* CaAg2SiSe4 [I222], Si on Se's site: r²SCAN+rVV10 with HSE06 band edges (remark: further charges may be stable) N_unpaired (q = -1) 1, N_unpaired (q = -2) 0.00
* rhombohedral ordered LiTa0.125Nb0.875O3 [R3], V_{Nb}, on the 9b lattice site at 0.17, 0.83, 0.11: r²SCAN with HSE06 band edges (remark: further charges may be stable) N_unpaired (q = +2) 1, N_unpaired (q = 0) 1, N_unpaired (q = -5) 0.00
* rhombohedral ordered Ga1.5Al0.5O3 [R-3], V_{Al}: r²SCAN with HSE06 band edges N_unpaired (q = -2) 1, N_unpaired (q = -3) 0.00
* Ca3AlP3 [Pnma], interstitial P: r²SCAN with HSE06 band edges (remark: further charges may be stable) N_unpaired (q = +3) 0.00, N_unpaired (q = +2) 1, N_unpaired (q = +1) 0.00, N_unpaired (q = 0) 1, N_unpaired (q = -1) 0.00
* chalcopyrite cadmium silicon diphosphide, P_{Si}: r²SCAN with HSE06 band edges N_unpaired (q = +1) 0.00, N_unpaired (q = 0) 1, N_unpaired (q = -1) 0.00
* Ba3SnTeS4 [Cmcm], Al on Sn's site: r²SCAN+rVV10 with HSE06 band edges (remark: further charges may be stable) N_unpaired (q = 0) 1, N_unpaired (q = -1) 0.00
* hexagonal La3ZnAlS7 [P6_3], Si_{Al}: r²SCAN with HSE06 band edges N_unpaired (q = +1) 0.00, N_unpaired (q = 0) 1, N_unpaired (q = -1) 0.00
* orthorhombic Ca5Ga6O14 [Cmc2_1], N_{O}, on the 8b lattice site at 0.13, 0.12, 0.38: r²SCAN with HSE06 band edges (remark: further charges may be stable) N_unpaired (q = +2) 1, N_unpaired (q = 0) 1, N_unpaired (q = -1) 0.00